First-principles data

Q: What does DFT (r2SCAN) give for orthorhombic Ga2Ge3Yb (Cmc21, no. 36)?
A: The electrons per atom (filled shells, Yb 5d) is 1.7, the band centre from the Fermi level (filled shells, Yb 5d) is -4.92 eV, the electrons per atom (filled shells, Yb 4f) is 13.8, the band centre from the Fermi level (filled shells, Yb 4f) is -0.33 eV, the electrons per atom (filled shells, Ga 4s) is 1.0 and the band centre from the Fermi level (filled shells, Ga 4s) is -7.33 eV.

Q: What does r2SCAN with HSE06 band edges give for V_{Al} in hexagonal Al3C3Sc (P63/mmc, no. 194) (crystallographic site 4f, x/a = 1/3, y/b = 2/3, z/c = 0.63)?
A: The transition level above valence band (+3/-3) is 0.21 eV and the transition level below conduction band (+3/-3) is 0.54 eV.

Q: What does DFT (PBEsol) give for NiPd2CuSn4 (C2/m)?
A: The density of states within about 0.2 eV of the Fermi level is 0.461 states/eV per atom, the shear modulus (Hill average) is 37.04 GPa, the Young's modulus (Hill average) is 100.4 GPa, the Poisson's ratio (Hill average) is 0.355, the longitudinal speed of sound in a polycrystal is 4.276 km/s and the transverse speed of sound in a polycrystal is 2.024 km/s.

Task: estimate the PET-OMat-S (machine-learned potential) result for Ga_{Si} (site 1 of 4) in monoclinic C3Si2Ti (Cm, no. 8) (1 in every 16 substituted).
Answer: substitution energy 1.74 eV

Q: What does DFT (r2SCAN) give for orthorhombic AgF8Sr2 (Immm, no. 71) (T = 300 K)?
A: The median free path (heat carriers) is 5.5 nm, the median speed (heat carriers) is 2.1 km/s and the median lifetime (heat carriers) is 2.4 ps.

Q: What does PET-OMAD-S (machine-learned potential) give for Al3Ga2PAs4 (Imm2) (at 2 GPa) (remark: without LO-TO splitting)?
A: The top optical phonon is 425 cm-1.

Task: estimate the DFT (r2SCAN) result for a dilute Ge solute in CoRu3 (P-6m2) (remark: it replaces Co).
Answer: heat of solution at saturation 0.01 eV and change of volume 3.8 Å³ per solute atom

Task: estimate the PET-OMATPES (a learned potential that was trained on r2SCAN), at its own relaxed structure and not DFT's result for orthorhombic Al2Fe3Si4 (Cmcm, no. 63).
Answer: energy of formation -0.24 eV/atom

Q: What does DFT (r2SCAN) give for MgIn19 (P4/mmm)?
A: The energy of formation is -0.01 eV/atom.

Task: estimate the r2SCAN+rVV10 result for a NdSb (100)/CoSi (100) junction.
Answer: work of separation 2.24 J/m², shortest distance across 2.61 Å and contact potential -0.64 eV

Q: What does DFT (r2SCAN) give for post-perovskite F3NaZn?
A: The mean phonon frequency (Na) is 185 cm-1, the mean phonon frequency (Zn) is 192 cm-1 and the mean phonon frequency (F) is 276 cm-1.

Q: What does DFT (PBEsol) give for cubic CuMo6Ru (Pm-3, no. 200)?
A: The volume is 14.7 Å³/atom.

Q: What does DFT (r2SCAN) give for MoNi9Ga2 (P4/mmm)?
A: The nearest neighbours (Ni–Ga) is 2.47 Å, the nearest neighbours (Ni–Ni) is 2.50 Å and the nearest neighbours (Mo–Ni) is 2.51 Å.

Task: estimate the DFT (r2SCAN) result for 4H-SiC(0001) contacted by Ti(0001), with fluorine in an interstitial site at the interface (at a coverage of 3.05 × 10¹⁴ atoms cm⁻²) (remark: the contact is strongly strained; the reference site may not be converged; a lone dopant may differ; an idealized interface; this method failed its lab check on Si and Ge).
Answer: segregation energy (from the interior of 4H-SiC) -6.15 eV, segregation energy (from the interior of Ti) -0.16 eV and partition energy (inside Ti less inside 4H-SiC) -5.99 eV

Task: estimate the DFT (r2SCAN) result for cubic Cu4InZr (F-43m, no. 216).
Answer: colour CIELAB (L*) 86, colour CIELAB (a*) -1, colour CIELAB (b*) 10 and colour CIELAB (C*) 10

Q: What does DFT (r2SCAN) give for rhombohedral CdPbSTe (R3m, no. 160) (remark: without LO-TO splitting)?
A: The top optical phonon is 229 cm-1.

Q: What does r2SCAN+U+rVV10 give for rhombohedral F12GeTi2 (R-3, no. 148) (non-spin-polarized)?
A: The calculated band gap is 5.70 eV.

Q: What does hybrid DFT (HSE06) give for Ga2S3 (Cmc21)?
A: The calculated least direct gap is 2.73 eV and the calculated band gap with spin-orbit coupling is 2.66 eV.
As measured, Ga2S3 (Cc) has a band gap of 2.8 eV and a band gap of 3.4 eV.

Task: estimate the r2SCAN+rVV10 result for FrCuCm2S4 (Cmcm).
Answer: energy above hull 0.0 meV/atom, density 7.44 g/cm³, net moment 0.00 μB per formula unit and formation energy with spin-orbit coupling -1.783 eV/atom

Task: estimate the mBEEF result for cubic In7Pd3 (Im-3m, no. 229).
Answer: calculated band gap 0.00 eV

Task: estimate the r2SCAN+rVV10 result for hexagonal Rb3Se2Te (P-62m, no. 189).
Answer: holes' distance to the next band at their edge 0.00 eV, holes' least distance to the next band, among the states near their edge 0.00 eV and distance from the holes' edge to the other spin's 0.00 eV

Q: What does DFT (r2SCAN) give for EuHgSn (P63mc)?
A: The rms displacement at 298 K (Eu, c) is 0.108 Å, the rms displacement at 298 K (Eu, perpendicular to c) is 0.112 Å, the rms displacement at 298 K (Hg, c) is 0.153 Å, the rms displacement at 298 K (Hg, perpendicular to c) is 0.109 Å, the rms displacement at 298 K (Sn, c) is 0.109 Å and the rms displacement at 298 K (Sn, perpendicular to c) is 0.097 Å.

Task: estimate the DFT (r2SCAN) result for V3Co4B7 (Cmcm).
Answer: resistivity times mean free path along worst axis 38.8 ×10⁻¹⁶ Ω m² and spin polarisation of current 26 %

Q: What does DFT (r2SCAN) give for the (221) surface of SmPd3S4 (Pm-3n)?
A: The surface energy is 0.87 J/m2.